{"formula": "Cs2ZnSe2", "sg": "#72", "xc": "r²SCAN+rVV10 shifted to the HSE06 gap", "onset of direct absorption at 1 per μm [eV]": 3.40, "computed onset above band gap [eV]": 0.16, "onset of direct absorption at 10 per μm [eV]": 4.04, "direct absorption at 589 nm [per μm]": 0.00, "efficiency of an ideal solar cell 0.5 μm thick by direct absorption [%]": 1.6}